DFT results

We ran r2SCAN on RuPrGe (P4/nmm) and found that its superconducting gap Δ neglecting 4f magnetic moments is 0.15 meV, its superconducting gap spread without 4f moments is 41 %, its λL (no 4f moments) is 74 nm, its superconducting coherence length without 4f magnetic moments is 330 nm, its renormalized Sommerfeld coefficient γ0(1 + λep) is 7.8 mJ/(K² mol of formula units) and its N(EF) for both spins is 0.73 per eV per atom.